Pu$_2$Br$_3$F$_2$ [C2/m, monoclinic] by r2SCAN+rVV10 → heat of formation -2.8 eV/atom
Ca$_3$AuZn$_2$ [P4/mmm, tetragonal] by r2SCAN meta-GGA → Au 5d electron count per atom (filled states) 9.9, occupied Au 5d band centre relative to E$_F$ -4.67 eV, Zn 3d electron count per atom (filled states) 10, occupied Zn 3d band centre relative to E$_F$ -7.18 eV
CaAlSnH [P3m1, trigonal] by r2SCAN meta-GGA → electron band mass 0.29 m₀
Cu2FeO4 [Imma] by r2SCAN+U → energy above the convex hull 80 meV per atom, calculated density 5.73 g/cm^3